DFT results

We ran optB88-vdW on TiWSi (I4mm) and found that its unit cell volume is 90.31 Å³, its number of formula units Z is 2 and its volume per atom is 15.05 Å³.
When La2FeAl8 (P4/mmm) is calculated with GGA-PBE, the unit cell volume (Z = 1) is 219.7 Å³.
When Zr$_{2}$GeSiO$_{8}$ (I-4) is calculated with GGA-PBEsol, the cell volume V is 242.5 Å³ and the number of atoms in the cell is 24.
When V3In (Cmmm) is calculated with r²SCAN, the unit cell volume is 122.9 Å³ and the number of formula units Z is 2.
When Hf$_{2}$NbTe$_{6}$ (C2/m) is calculated with r2SCAN+D3(BJ), the conventional cell volume (Z = 2) is 539.6 Å³.
When LiRhO$_{2}$ (I4$_{1}$/amd) is calculated with r2SCAN+rVV10, the unit cell volume is 150.6 Å³ and the number of atoms in the cell is 16.
When Ba$_{3}$CrS$_{5}$ (I4/mcm) is calculated with GGA-PBE, the volume of the unit cell (36 atoms) is 986.8 Å³.
When Ca9Ge5 (P63/m) is calculated with r²SCAN, the volume of the unit cell is 771.7 Å³ and the number of formula units Z is 2.
We ran GFN1-xTB (tight binding) on ordered Ga$_{0.4}$Al$_{0.6}$P (I-4m2) and found that its volume of the unit cell (20 atoms) is 436.4 Å³.
We ran PBE+U on Ba$_{2}$MnIn$_{2}$O$_{6}$ (I4/mmm) and found that its cell volume is 354.9 Å³ and its number of atoms in the cell is 22.
When ScPtSn (P-62m) is calculated with r²SCAN, the unit cell volume (Z = 3) is 176.3 Å³.
When LiCNS (Pnma) is calculated with r2SCAN+D3(BJ)-ATM, the unit cell volume is 234.8 Å³, the number of atoms in the cell is 16 and the volume per atom is 14.68 Å³.
When Mg$_{2}$SnSe$_{4}$ (I-42m) is calculated with PET-OMat-S (machine-learned potential), the volume of the unit cell is 416.0 Å³ and the number of formula units Z is 2.
When Cd$_{2}$HgSe$_{2}$S (P3m1) is calculated with PET-OMat-S (machine-learned potential), the conventional cell volume (Z = 2) is 346.9 Å³ and the volume per atom is 28.90 Å³.
We ran MACE-MPA-0 (machine-learned potential) on rock-salt InP and found that its unit cell volume is 168.8 Å³ and its number of atoms in the cell is 8.
We ran PET-OMAD-S (machine-learned potential) on CsLiClI (R3m) and found that its unit cell volume (hexagonal axes) is 388.5 Å³ and its number of formula units Z is 3.
When Cs3Ag3Sb2 (R-3m) is calculated with OFR2, the volume of the unit cell (hexagonal axes, Z = 3) is 863.7 Å³.
When WPH (P-6m2) is calculated with rev-vdW-DF2, the volume of the conventional unit cell (6 atoms) is 67.90 Å³.
We ran r²SCAN on SrAgNbO$_{4}$ (Imma) and found that its unit cell volume is 854.0 Å³, its number of atoms in the cell is 56 and its volume per atom is 15.25 Å³.
When NaTa$_{3}$O$_{8}$ (I-4) is calculated with r²SCAN, the unit-cell volume (Z = 2) is 262.1 Å³ and the volume per atom is 10.92 Å³.
When InSbTe$_{3}$ (P2$_{1}$/m) is calculated with r2SCAN+rVV10, the conventional cell volume (Z = 2) is 323.4 Å³.
When NaAgCl$_{2}$ (P4/mmm) is calculated with GGA-PBE, the cell volume V (4 atoms) is 89.59 Å³.
When CsVTe$_{2}$ (C2/c) is calculated with LDA, the cell volume V is 578.7 Å³ and the number of atoms in the cell is 16.
We ran HSE on KAgBi2O4 (C2/m) and found that its unit-cell volume (16 atoms) is 329.8 Å³ and its volume per atom is 20.61 Å³.
When Ba$_{6}$PbSnO$_{2}$ (P4/mmm) is calculated with SevenNet-0 (machine-learned potential), the unit-cell volume (10 atoms) is 339.8 Å³.
When IrCoNi2Al4 (Pmm2) is calculated with GGA-PBEsol, the conventional cell volume (Z = 1) is 97.08 Å³.
When TiCl$_{2}$ (P4$_{2}$/mnm) is calculated with r2SCAN+U+rVV10, the cell volume V is 136.8 Å³, the number of formula units Z is 2 and the volume per atom is 22.80 Å³.
When Rb$_{2}$C$_{2}$ (P-62m) is calculated with r²SCAN, the unit cell volume (12 atoms) is 328.9 Å³.
We ran WC on KTl2AgH4 (Imm2) and found that its cell volume is 287.1 Å³ and its number of formula units Z is 2.
When TiIrAl$_{3}$ (P3m1) is calculated with r²SCAN, the unit cell volume is 84.31 Å³, the number of formula units Z is 1 and the volume per atom is 16.86 Å³.
We ran PET-MAD-S 1.6 (machine-learned potential) on Al2F3 (C2/m) and found that its volume of the unit cell is 350.9 Å³, its number of formula units Z is 4 and its volume per atom is 17.55 Å³.
When Cd3Mg2STe4 (R3m) is calculated with HSE, the volume of the unit cell (hexagonal axes) is 975.1 Å³ and the number of formula units Z is 3.